r²SCAN+rVV10 gives monoclinic CsHg₂Br₅ (space group P2₁/m) a F_vib(50 K) of 12 meV per atom, a F_vib(100 K) of -1 meV per atom, a F_vib(200 K) of -40 meV per atom, a F_vib(298 K) of -92 meV per atom, a F_vib(600 K) of -294 meV per atom and a F_vib(1000 K) of -623 meV per atom.
HSE predicts that ScAsS4 (space group I-4) (remark: doubtful: it relaxed to a cell whose proportions differ from the given one's by over 8%) has a B0 of 11 GPa.
HSE predicts that Cu2ZnSnS4 (space group P-42c) has a calculated Eg (direct) of 1.29 eV, a calculated electronic band gap Eg with SOC included of 1.28 eV and a calculated smallest direct gap including spin–orbit coupling (SOC) of 1.28 eV.
r²SCAN predicts that Y3ScSi3 (space group Pmc21) has a volume per atom of 22.4 A^3/atom.
r²SCAN predicts that Sc2InGa (space group P4/mmm) has an electronic density of states at the Fermi level N(EF) of 0.60 per eV per atom.
r²SCAN+rVV10 gives elpasolite cesium lithium yttrium chloride (space group Fm3̄m) an electron DOS mass mde of 3.7 m_0, a conduction band effective density of states Nc at room temperature of 1.8e+20 cm^-3, a gap to the next-higher conduction band of 0.00 eV, a mh* of 2.1 m_0, a valence band DOS mass of 8.1 m_0 and a 300 K effective density of valence-band states NV of 5.7e+20 cm^-3.
r²SCAN+U predicts that tetragonal SrFeF₄ (space group I4/mcm) has a highest spin moment in any atom-centred sphere of 3.45 μ_B and an energy by which the best altermagnetic configuration is favored over the best non-altermagnetic one of -0.2 meV per magnetic atom.
r²SCAN predicts that YZr2Zn2 (space group Cmcm) has a mean atoms-in-molecules (AIM) basin volume for Y of 16.9 Å³, a mean atoms-in-molecules (AIM) basin volume for Zr of 21.3 Å³ and a mean atoms-in-molecules (AIM) basin volume for Zn of 22.4 Å³.
r²SCAN predicts that monoclinic Sr₃Ir₄Zn₂ (space group C2/m) has an average interband dielectric loss factor ε″ over the 800–2500 nm band of 24.
r²SCAN+rVV10 predicts that orthorhombic K₂CdSiTe₄ (space group Fmm2) (+2.25% (010) biaxial strain) has a calculated minimum direct band gap of 1.081 eV.
r²SCAN+U predicts that monoclinic Mg₂CrWO₆ (space group P2₁/c) has a B0 of 197 GPa.
r²SCAN gives the (001) surface of Co5SiB2 (space group I4/mcm) a surface energy γ of 2.39 J m⁻².
HSE gives orthorhombic TaPt (space group Cmcm) (+3% (010) biaxial strain) a volume per atom of 17.2 A^3/atom.
r²SCAN gives monoclinic Ca₂AgWO₆ (space group P2₁/c) an EFG tensor eigenvalue Vzz for W of 17.1 ×10²¹ V/m² and an EFG asymmetry parameter η at the W site of 0.37.
r²SCAN gives orthorhombic CrCoRh (space group Cmcm) a ρλ along the worst axis of 22.5 ×10⁻¹⁶ Ω m².
HSE predicts that In in place of Si at the interface of MoSi2(110) on Si(001) (1.12×10¹⁴ per cm²) (remark: an idealized interface; the same calculation in r2SCAN failed its lab check) has an interfacial segregation energy (Si bulk reference) of -1.32 eV, an E(solute at interface) − E(solute in bulk MoSi₂) of -1.96 eV, an energy to move the dopant from the silicon interior to the MoSi₂ interior of 0.64 eV and a ΔSBH for electrons (doped − undoped) of 0.03 eV.
r²SCAN gives rhombohedral Ca₃RhO₆ (space group R3̄) a one-dimensional rms displacement of Ca atoms at 0 K of 0.047 Å, a one-dimensional rms displacement of Rh atoms at 0 K of 0.031 Å and a one-dimensional rms displacement of O atoms at 0 K of 0.057 Å.
r²SCAN+rVV10 predicts that orthorhombic Fr₂CoS₂ (space group Ibam) has an absolute local spin moment on Co including SOC of 2.27 μ_B.
r²SCAN gives MnFe3As4 (space group Pm) a magnetic moment of 0.13 Bohr magnetons per atom.
r²SCAN predicts that VSi (space group P213) has a reflectance at 450 nm of 50 %, a reflectance at 550 nm of 49 %, a reflectance at 633 nm of 52 % and a reflectance at 650 nm of 53 %.
r²SCAN predicts that rhombohedral rubidium hexafluorotantalate(V) (space group R3̄) has a calculated Eg (direct) of 7.15 eV and a calculated electronic band gap Eg with SOC included of 6.99 eV.
r²SCAN+rVV10 predicts that AgCuIn (space group P-6m2) has a DOS within ~0.4 eV of EF of 0.226 states/eV per atom.
GGA-PBEsol gives orthorhombic Mo₃CuAl₂ (space group Amm2) a DOS within ~0.2 eV of EF of 0.769 states/eV per atom, a modulus of rigidity (Hill average) of 70.62 GPa, a VRH Young's modulus of 188.5 GPa, an intraband plasma frequency ωp (isotropic average) of 3.538 eV, a directionally averaged resistivity–mean free path product of 12.81 10⁻¹⁶ Ω m² and a ν_VRH of 0.335.
r²SCAN+rVV10 gives NiAl (110)/α-MoB-structured WB (110) a work of separation W_sep of 3.29 J m⁻², a work of adhesion (lesser of the work of separation and twice the metal surface energy) of 3.29 J m⁻², an equilibrium contact angle of 50 ° and an interfacial distance of 1.53 Å.